Computed values

formula  space group  system  functional  remark  result
CuAu-type In0.5Ga0.5As  -  gallium vacancy, growth conditions most conducive to defect formation  r2SCAN+rVV10 with HSE06 band edges  further charges may be stable  formation energy with the Fermi level at midgap 2.12 eV
Ba3In8Bi3  Immm  -  r2SCAN+rVV10  -  reflectivity at 450 nm 60 %; reflectivity at 550 nm 61 %; reflectivity at 633 nm 63 %; reflectivity at 650 nm 64 %
HfRhAl  P-62m  -  DFT (r2SCAN)  -  density of states at the Fermi level with spin-orbit coupling 0.51 per eV per atom; atomisation energy per atom including spin-orbit effects 5.86 eV per atom
Na2ScCrS4  P2/m  -  DFT (r2SCAN)  -  volume per atom 19.0 Å3/atom
Cs5NaBr6  C2/m  -  r2SCAN+rVV10  -  sodium electric field gradient (V_zz) 0.129 ×10²¹ V/m²; sodium electric field gradient (EFG) asymmetry parameter 0.14; size of the Na NMR quadrupolar coupling C_Q 0.325 MHz; highest ν_NQR(Na) 0.163 MHz
CsAsSe3  P2_1  -  r2SCAN+rVV10 shifted to the HSE06 gap  -  refractive index along the b axis at 589 nm 2.67; refractive index at 589 nm at 29° to the c axis 2.91; refractive index at 589 nm for light polarized at 39° to a 3.46
CaMg2ZnBi2N6  P1  -  DFT (LDA)  doubtful: the gap is so narrow that the bands may be inverted  direction-averaged hole mass m_h (harmonic mean) 0.889 m0
FeCoSi  C2/m  double counting: fixed, bands: pbesol, kelvin: 600  PBEsol+DMFT at 600 K with a fixed double counting  -  proportion of states on the magnetic ions at the poorer edge of the DMFT band gap, defined as 0 if the gap is absent or set by a broad band 0.00 %
NaHg2I5  P1  -  r2SCAN+rVV10  -  Hg 5d orbital occupancy per atom 10; centre of gravity of the occupied Hg 5d states with respect to the top of the valence band -6.29 eV; I 5p orbital occupancy per atom 5.5; centre of gravity of the occupied I 5p states with respect to the top of the valence band -1.49 eV
MgAlAsSe  Pmm2  -  hybrid DFT (HSE06)  -  calculated smallest direct gap 2.35 eV; calculated band gap with SOC 2.28 eV; density 3.47 g/cm³; decomposition energy ΔE_d (compound minus competing phases) 25 meV/atom
SrPdPb3  I4mm  -  PET-OMat-S (machine-learned potential)  without LO-TO splitting  highest-frequency Γ mode without LO–TO splitting 148 cm⁻¹
Sc2ZnGa  Fm-3m  -  DFT (LDA)  -  softest optical mode frequency at q = 0 (negative if unstable) 152.8 cm⁻¹
MgMn2(PO4)2F2  P1  -  r2SCAN+U  -  magnetic ordering (Curie) temperature 15 K; magnetic transition temperature from mean-field theory (MFT) 35 K; Curie–Weiss temperature 35 K; bandwidth of spin-wave excitations 8.3 meV; spin stiffness D 4.4 meV Å²; micromagnetic exchange constant 0.08 pJ/m
Tl3BiPu2Se6  C2/m  -  r2SCAN+rVV10  -  m_h* (14° from a*) 3.6 m0; m_h* (∥ b) 9.6 m0; effective mass of holes at 14° to the c-axis 10 m0
BeCdSi2P4  I-4  indium substitutional on cadmium  hybrid DFT (HSE06)  -  (0/+) charge transition level above the VBM 2.02 eV; (0/+) charge transition level below the CBM 0.04 eV
Mg6Pd5As  Immm  -  DFT (r2SCAN)  -  elastic stiffness constant C44 54.4 GPa; elastic stiffness constant C55 22.9 GPa; elastic stiffness constant C66 61.2 GPa
La3Ni3Ge2  Cmcm  -  DFT (r2SCAN)  -  average Bader charge of La 1.40 e; average Bader charge of Ni -0.74 e; average Bader charge of Ge -1.00 e
HfNi2Ga on α-Ga2O3(0001)  -  -  r2SCAN with HSE06 band edges  this method failed its lab check  electron Schottky barrier 0.08 eV; hole Schottky barrier 4.55 eV
Ce2SbBr2  P-3m1  -  r2SCAN+rVV10  -  magnetic moment 0.00 μB/atom
RbZn2(BO3)Br2  R32  -  DFT (r2SCAN)  -  m_e* (DOS) 0.44 m0; conduction band effective density of states N_c at 300 K 7.4e+18 cm⁻³; energy separation between the two lowest conduction bands 2.29 eV; hole effective mass m_h* 2.5 m0; hole density-of-states effective mass 5.8 m0; effective density of states in the valence band at 300 K 3.5e+20 cm⁻³
Fe6CoRh  P4/mmm  -  DFT (r2SCAN)  -  d ln M/d ln V 0.39; incompressibility K 201 GPa
Cs2PdI2Cl2  Cmmm  -  r2SCAN+rVV10  -  E above hull 44 meV/atom; cohesive energy (E_coh) 3.06 eV per atom; density 4.17 g/cm³; formation energy with SOC -1.404 eV per atom
MgTi2S4  C2/m  -  r2SCAN with spin–orbit coupling  -  MAE 0.012 meV per magnetic atom; spin magnetization 0.18 T
Li2BeSiTe4  Fmm2  -  hybrid DFT (HSE06)  -  calculated VBM–CBM gap 1.53 eV